Calculated properties

| Crystal | Space group | Theory | Result |
|---|---|---|---|
| Ag2Ni3F8 | C2/m, no. 12 | r2SCAN+U | density-of-states mass of conduction electrons 0.34 m_0; electron effective density of states (Nc) at room temperature 4.9e+18 per cm³; separation between the lowest conduction band and the next one of the same spin 3.94 eV; energy separation to the opposite-spin conduction band minimum 0.11 eV; effective mass of holes 14 m_0; hole DOS mass mdh 8.6 m_0 |
| CaSeO3·6H2O | R3, no. 146 | r2SCAN+rVV10 | density-of-states mass of conduction electrons 6.9 m_0; electron effective density of states (Nc) at room temperature 4.6e+20 per cm³; energy difference between the first and second conduction bands 0.10 eV; effective mass of holes 27 m_0; hole DOS mass mdh 27 m_0; VB effective density of states at room temperature 3.5e+21 per cm³ |
| Ba3PaPu2O9 | C2/m, no. 12 | r2SCAN | density-of-states mass of conduction electrons 18 m_0; electron effective density of states (Nc) at room temperature 2e+21 per cm³; separation between the lowest conduction band and the next one of the same spin 0.15 eV; hole DOS mass mdh 20 m_0; VB effective density of states at room temperature 2.2e+21 per cm³; ΔE to next VB (same spin) 0.75 eV |
| Ca2AgTeO6 | P1, no. 1 | r2SCAN | density-of-states mass of conduction electrons 12 m_0; electron effective density of states (Nc) at room temperature 1.1e+21 per cm³; separation between the lowest conduction band and the next one of the same spin 2.25 eV; effective mass of holes 13 m_0; hole DOS mass mdh 14 m_0; VB effective density of states at room temperature 1.4e+21 per cm³ |